Calculated properties

- NbPd$_3$Al$_2$ (space group P4/mmm, No. 123): DFT (r2SCAN) unscreened free-carrier plasma energy ħω_p 6.42 eV, smallest principal Drude plasma energy ħω_p 5.51 eV, lowest plasmon energy 16.84 eV, −Re(ε)/Im(ε) at a wavelength of 633 nm 0.63, opaque-surface solar absorptance α$_{sol}$ 35 %, VLT (10 nm film) 42 %
- La$_2$Pd$_4$Pt$_2$P (space group I4/mmm, No. 139): DFT (r2SCAN) unscreened free-carrier plasma energy ħω_p 4.13 eV, smallest principal Drude plasma energy ħω_p 2.81 eV, lowest plasmon energy 10.96 eV, opaque-surface solar absorptance α$_{sol}$ 47 %, VLT (10 nm film) 35 %, spectral width of the hyperbolic regime 0.00 eV
- Mg$_2$HfZr$_4$ (space group Cmmm, No. 65): DFT (r2SCAN) unscreened free-carrier plasma energy ħω_p 3.48 eV, smallest principal Drude plasma energy ħω_p 2.34 eV, lowest plasmon energy 15.45 eV, −Re(ε)/Im(ε) at a wavelength of 633 nm 0.42, opaque-surface solar absorptance α$_{sol}$ 34 %, VLT (10 nm film) 23 %
- TaNb$_2$Ru$_5$B$_2$ (space group P4/mbm, No. 127): DFT (r2SCAN) unscreened free-carrier plasma energy ħω_p 2.72 eV, smallest principal Drude plasma energy ħω_p 1.21 eV, interband transition threshold 0.61 eV, opaque-surface solar absorptance α$_{sol}$ 45 %, VLT (10 nm film) 11 %, spectral width of the hyperbolic regime 0.34 eV